Simulation summary

Compound & Symmetry & Theory & Remark & Result \\
\hline
ZnBeTe₂ & P4̄m2 & HSE06 & - & unit-cell volume (Z = 1) 102.2 Å³ \\
NaYSe₂ & R3̄m & PBEsol & - & unit cell volume (hexagonal axes) 299.0 Å³; number of atoms in the cell 12; volume per atom 24.92 Å³ \\
Hf2ZrSnO8 & I-42m & MACE-MPA-0+D3(BJ) (machine-learned potential) & - & cell volume 273.1 Å³; number of atoms in the cell 24 \\
Y₂Os & I4/mcm & r2SCAN & - & unit cell volume 293.5 Å³; number of atoms in the cell 12 \\
La₂AgCuSi₂ & P6̄m2 & MACE-MPA-0 (machine-learned potential) & - & unit-cell volume (Z = 1) 137.0 Å³ \\
BaSiGe & P2/c & PBEsol & - & unit cell volume (12 atoms) 311.9 Å³ \\
K₂MnF₄ & I4/mmm & PBEsol & - & conventional cell volume 226.8 Å³; number of formula units Z 2 \\
LaTiAlGe₂ & I4̄m2 & r2SCAN & - & cell volume V (Z = 2) 203.2 Å³ \\
YHfPt₄Al₂ & P6̄m2 & PET-OMat-S (machine-learned potential) & - & volume of the conventional unit cell 144.7 Å³; number of atoms in the cell 8 \\
Eu₃CdNb₂O₉ & P3̄m1 & PBE+U & - & unit cell volume 219.9 Å³; number of formula units Z 1 \\
FeB₂O₄ & C2/c & MS-B86bl & not the ground state & unit-cell volume 227.9 Å³; number of atoms in the cell 28; volume per atom 8.138 Å³ \\
Ga2Al2P3As & R3m & MACE-MPA-0 (machine-learned potential) & - & unit cell volume (hexagonal axes) 513.5 Å³; number of atoms in the cell 24 \\
CoFeSe₂ & P4̄m2 & rev-vdW-DF2 & - & cell volume V 71.62 Å³; number of formula units Z 1 \\
LiAlO₂ & P4₁2₁2 & PBEsol & - & volume of the unit cell 167.7 Å³; number of formula units Z 4 \\
IrNiCuAl₃ & P4mm & r²SCAN+rVV10 & - & conventional cell volume (Z = 1) 75.63 Å³ \\
Cs₂MgBr₂Cl₂ & I4/mmm & r2SCAN & - & unit cell volume (14 atoms) 472.4 Å³; volume per atom 33.74 Å³ \\